Simulation summary

Task: estimate the r2SCAN result for tetragonal Mo1 Sn4 Zn1 (space group No. 140).
Answer: elastic shear modulus 34.6 GPa, E 91.1 GPa, Poisson's ratio σ 0.32, crystallographic density Dx 7.95 g/cm³, K 81.8 GPa and universal anisotropy index (5G_V/GR + KV/KR − 6) 2.2

Task: estimate the r2SCAN result for orthorhombic ordered Sn0.5Ge0.5P2 (space group No. 55).
Answer: elastic shear modulus 15 GPa and E 36 GPa

Task: estimate the r2SCAN result for monoclinic Ba1 Rh1 Sn1 (space group No. 12).
Answer: elastic shear modulus 20.6 GPa, E 51.4 GPa, Poisson's ratio σ 0.25, crystallographic density Dx 6.96 g/cm³, K 32.4 GPa and universal anisotropy index (5G_V/GR + KV/KR − 6) 1.6

Task: estimate the r2SCAN result for FePd5Zn4 (space group P4/mmm).
Answer: elastic shear modulus 52.1 GPa, E 141 GPa, Poisson's ratio σ 0.35, crystallographic density Dx 10.1 g/cm³, K 156 GPa and universal anisotropy index (5G_V/GR + KV/KR − 6) 2.1

Task: estimate the r2SCAN result for orthorhombic Al1 Cu1 Ti1 (space group No. 38).
Answer: elastic shear modulus 85 GPa and E 210 GPa

Q: What does r2SCAN+U give for triclinic O20 V5 W3 (space group No. 2)?
A: The elastic shear modulus is 51.5 GPa, the E is 135 GPa, the Poisson's ratio σ is 0.31, the crystallographic density Dx is 5.27 g/cm³, the K is 109 GPa and the universal anisotropy index (5G_V/GR + KV/KR − 6) is 0.84.
As measured, O20 V5 W3 (monoclinic, R-Nb2O5 type, C2/m) has a density of 5.21 g/cm³ (X-ray density).

Q: What does r2SCAN+rVV10 give for BeGeSb2 (space group I-42d)?
A: The elastic shear modulus is 42 GPa and the E is 101 GPa.

Task: estimate the r2SCAN+D4 result for CdI2-type GeTe2.
Answer: elastic shear modulus 9 GPa and E 24 GPa

Q: What does r2SCAN give for orthorhombic As1 S1 Sc3 (space group No. 62)?
A: The elastic shear modulus is 64 GPa and the E is 158 GPa.

Q: What does r2SCAN+rVV10 give for monoclinic Bi6 La5 Y1 (space group No. 12)?
A: The elastic shear modulus is 31.2 GPa, the E is 78.4 GPa, the Poisson's ratio σ is 0.26, the crystallographic density Dx is 7.94 g/cm³, the K is 54.0 GPa and the universal anisotropy index (5G_V/GR + KV/KR − 6) is 1.6.

Q: What does r2SCAN give for orthorhombic Ag1 La3 (space group No. 44)?
A: The elastic shear modulus is 13.3 GPa, the E is 35.3 GPa, the Poisson's ratio σ is 0.33, the crystallographic density Dx is 6.79 g/cm³, the K is 34.2 GPa and the universal anisotropy index (5G_V/GR + KV/KR − 6) is 0.51.

Task: estimate the r2SCAN result for orthorhombic Ir1 La4 Sb2 Y1 (space group No. 62).
Answer: elastic shear modulus 28 GPa and E 73 GPa

Task: estimate the r2SCAN+U result for BaFe(PO4)F2 (space group P21/c).
Answer: elastic shear modulus 44.0 GPa, E 113 GPa, Poisson's ratio σ 0.28, crystallographic density Dx 4.60 g/cm³, K 83.3 GPa and universal anisotropy index (5G_V/GR + KV/KR − 6) 0.50

Task: estimate the r2SCAN result for Ba2CaB6O12 (space group R-3).
Answer: elastic shear modulus 26.0 GPa, E 67.6 GPa, Poisson's ratio σ 0.30, crystallographic density Dx 3.63 g/cm³, K 47.7 GPa and universal anisotropy index (5G_V/GR + KV/KR − 6) 4.1

Q: What does r2SCAN give for monoclinic ordered CuGaSe0.5S1.5 (space group No. 5)?
A: The elastic shear modulus is 37.4 GPa, the E is 97.3 GPa, the Poisson's ratio σ is 0.30, the crystallographic density Dx is 4.74 g/cm³, the K is 81.4 GPa and the universal anisotropy index (5G_V/GR + KV/KR − 6) is 0.81.

Task: estimate the LDA result for rhombohedral Er7 In9 O24 (space group No. 148).
Answer: elastic shear modulus 61 GPa and E 163 GPa

Q: What does r2SCAN give for Tb3Be2Ge4 (space group C2/m)?
A: The elastic shear modulus is 76 GPa and the E is 181 GPa.

Q: What does r2SCAN+U give for orthorhombic Cr1 O7 Sb1 Tb2 (space group No. 74)?
A: The elastic shear modulus is 112 GPa and the E is 282 GPa.

Task: estimate the r2SCAN+U result for Y2V3O9 (space group P21).
Answer: elastic shear modulus 87 GPa and E 222 GPa

Task: estimate the r2SCAN result for monoclinic Nb6C5 (space group No. 12).
Answer: elastic shear modulus 169 GPa, E 412 GPa, Poisson's ratio σ 0.22, crystallographic density Dx 7.63 g/cm³, K 248 GPa and universal anisotropy index (5G_V/GR + KV/KR − 6) 0.12

Q: What does r2SCAN+rVV10 give for monoclinic C8H18Cd2Cl4N2O6 (space group No. 14)?
A: The elastic shear modulus is 9.7 GPa, the E is 25.6 GPa, the Poisson's ratio σ is 0.33, the crystallographic density Dx is 2.42 g/cm³, the K is 22.0 GPa and the universal anisotropy index (5G_V/GR + KV/KR − 6) is 3.7.

Task: estimate the r2SCAN result for CaLaMg10 (space group Pmmm).
Answer: elastic shear modulus 26.2 GPa, E 63.2 GPa, Poisson's ratio σ 0.21, crystallographic density Dx 2.21 g/cm³, K 35.8 GPa and universal anisotropy index (5G_V/GR + KV/KR − 6) 0.12

Q: What does r2SCAN give for orthorhombic Ge1 Ru1 Y1 (space group No. 62)?
A: The elastic shear modulus is 52.1 GPa, the E is 138 GPa, the Poisson's ratio σ is 0.33, the crystallographic density Dx is 7.80 g/cm³, the K is 131 GPa and the universal anisotropy index (5G_V/GR + KV/KR − 6) is 0.43.

Task: estimate the r2SCAN result for tetragonal N3 Zr4 (space group No. 139).
Answer: elastic shear modulus 86.1 GPa, E 228 GPa, Poisson's ratio σ 0.32, crystallographic density Dx 6.97 g/cm³, K 217 GPa and universal anisotropy index (5G_V/GR + KV/KR − 6) 1.4